* Mg3Pt12In (space group P4/mmm): DFT-r2SCAN electric field gradient V$_{zz}$ at In 1.35 ×10²¹ V/m², η$_Q$(In) 0.00, magnitude of the In quadrupole coupling constant 25.1 MHz, highest-frequency In NQR line 4.19 MHz
* orthorhombic Ba$_3$Ti$_2$O$_7$ (space group No. 42): TASK theoretical energy difference ΔE$_g$ between the smallest direct and fundamental band gaps in TASK 0.18 eV
* tetragonal BaPt$_2$P (space group No. 141), (001) surface, terminated by a half-occupied layer of Pt, with BaP beneath: r2SCAN+rVV10 isotropic surface stress f (tensile positive) -1.2 N/m
* orthorhombic La$_3$Ge$_4$ (space group No. 71): DFT-r2SCAN imaginary part of the dielectric constant due to interband transitions at 0.5 eV 42, imaginary part of the dielectric constant due to interband transitions at 0.75 eV 36, imaginary part of the dielectric constant due to interband transitions at 1 eV 28, imaginary part of the dielectric constant due to interband transitions at 1.25 eV 27, imaginary part of the dielectric constant due to interband transitions at 1.5 eV 18, imaginary part of the dielectric constant due to interband transitions at 2 eV 12
* tetragonal VPdNi$_2$Ge$_2$ (space group No. 99), at 5 GPa: DFT-PBEsol lowest zone-center optical phonon frequency (negative if imaginary) 102.5 1/cm
* cubic Pb$_3$SnTe$_4$ (space group No. 221): r2SCAN+rVV10 bulk modulus of elasticity 45 GPa
* Ca3Rh4In4 (space group I-43m): DFT-r2SCAN cell volume per atom 23.3 Å³/atom
* tetragonal Sc$_4$Ga$_2$O (space group No. 139): DFT-r2SCAN magnitude of the O quadrupole coupling constant 2.30 MHz, highest-frequency O NQR line 0.690 MHz